DFT results

formula	space group	theory	density of states at the Fermi level [per eV per atom]
orthorhombic ThSiH	#63	r2SCAN	0.41
monoclinic TiTaTe4	#10	r²SCAN+rVV10	0.53
tetragonal YNb2Ru2	#139	r2SCAN	0.61
monoclinic La3Pt4Al7	#12	r2SCAN	0.48
Nd3B2N4	Immm	r2SCAN	0.11
hexagonal Ca3NiIn3Ge2	#189	r2SCAN	0.25
rhombohedral YCo2RuGa4	#166	r2SCAN	0.41
tetragonal CuAgZn6	#123	r2SCAN	0.19
Fe2BeP	Fm-3m	r2SCAN	0.62
orthorhombic dichromium boride	#62	r2SCAN	0.67
Ca2IrPd3As4	P-4m2	r2SCAN	0.46
orthorhombic Mg2GaGe	#38	r2SCAN	0.16
La3ZnGa2	P4/mmm	r2SCAN	0.76
BaMgPdAu	R3m	r2SCAN	0.28
La15Ge9O	P63mc	r2SCAN	0.58
orthorhombic LaAc3N4	#65	r2SCAN	0.032